Simulation summary

[r²SCAN+rVV10] HfSiO4 (space group I41/amd): unit cell volume = 257.0 Å³, number of formula units Z = 4, volume per atom = 10.71 Å³
[r²SCAN] Ra2PbO4 (space group C2/m): unit cell volume = 585.5 Å³, number of atoms in the cell = 28